DFT results

Formula & Space group & Case & Method & Result \\
\hline
CsTaTe₃ & P6₃mc & - & r²SCAN & theoretical density 6.19 g/cm3; cohesion energy 3.84 eV atom⁻¹; density of states at the Fermi level 0.35 per eV per atom \\
monoclinic NbPbSi$_2$C$_2$Sn$_2$ & Pm & superlattice period 1 + 1 & SCAN & ΔH$_f$ 0.25 eV atom⁻¹ \\